1. CaScBi (P4/nmm, No. 129): r2SCAN+rVV10 unsigned on-site spin magnetic moment (Sc, w/ SOC) 0.67 Bohr magnetons